Calculated properties

C15 GdPt2
functional: r2SCAN meta-GGA
density: 16.08 g/cm3
cohesive energy E_c: 6.27 eV atom⁻¹
DOS(E_F): 0.48 per eV per atom

LuRbS2 (space group R-3m)
functional: r2SCAN meta-GGA
density: 5.16 g/cm3
signed distance to the hull of all other phases (positive above): -197 meV atom⁻¹
cohesive energy E_c: 4.85 eV atom⁻¹

NNb (space group Pm-3m)
functional: r2SCAN meta-GGA
density: 6.97 g/cm3
cohesive energy E_c: 6.34 eV atom⁻¹
DOS(E_F): 0.846 per eV per atom
observed: NNb (B1 (NaCl), Fm-3m): density 8.43 g/cm³; NNb (phase not stated): cohesive energy 7.51 eV per atom

Cl3W (space group R-3c)
functional: r2SCAN+U
density: 5.27 g/cm3
signed distance to the hull of all other phases (positive above): 82 meV atom⁻¹

CaSb2Zn (space group P21/m)
functional: r2SCAN+rVV10
density: 5.71 g/cm3
cohesive energy E_c: 2.99 eV atom⁻¹
DOS(E_F): 0.072 per eV per atom

AlNb2O14P3 (space group P1)
functional: r2SCAN meta-GGA
density: 2.74 g/cm3
signed distance to the hull of all other phases (positive above): 57 meV atom⁻¹
cohesive energy E_c: 6.01 eV atom⁻¹

Br3HgTl (space group Pnma)
functional: r2SCAN+rVV10
density: 7.00 g/cm3
signed distance to the hull of all other phases (positive above): -6 meV atom⁻¹
cohesive energy E_c: 2.23 eV atom⁻¹

Cs4GdRbSe4 (space group Pmmn)
functional: DFT (PBE)
density: 3.61 g/cm3
signed distance to the hull of all other phases (positive above): 35 meV atom⁻¹
cohesive energy E_c: 3.09 eV atom⁻¹

2H-NbSe2
functional: r2SCAN+D4
density: 6.13 g/cm3
signed distance to the hull of all other phases (positive above): -51 meV atom⁻¹
DOS(E_F): 0.32 per eV per atom
observed: density 6.3 g/cm³ (hexagonal, 298 K)

SrAs2O6 (space group P-31m)
functional: rev-vdW-DF2
density: 4.86 g/cm3

HNbP4Si2 (space group P63/mmc)
functional: r2SCAN+rVV10
density: 3.35 g/cm3
signed distance to the hull of all other phases (positive above): 12 meV atom⁻¹
cohesive energy E_c: 4.49 eV atom⁻¹

TaCdPbSb (space group P4/nmm)
functional: r2SCAN meta-GGA
density: 10.80 g/cm3
signed distance to the hull of all other phases (positive above): 108 meV atom⁻¹
cohesive energy E_c: 3.60 eV atom⁻¹
DOS(E_F): 0.44 per eV per atom

calcite-type CO3Zn
functional: r2SCAN meta-GGA
density: 4.46 g/cm3
signed distance to the hull of all other phases (positive above): -101 meV atom⁻¹
cohesive energy E_c: 5.10 eV atom⁻¹
observed: density 4.4 g/cm³ (smithsonite)

ZrFe2P2 (space group Pnma), no spin
functional: r2SCAN meta-GGA
density: 6.97 g/cm3
cohesive energy E_c: 5.18 eV atom⁻¹

MoSeTe (space group P-3m1)
functional: r2SCAN+D4
density: 7.20 g/cm3
signed distance to the hull of all other phases (positive above): 29 meV atom⁻¹

W2CoP3 (space group R-3m)
functional: r2SCAN meta-GGA
density: 10.49 g/cm3
cohesive energy E_c: 5.42 eV atom⁻¹
DOS(E_F): 0.436 per eV per atom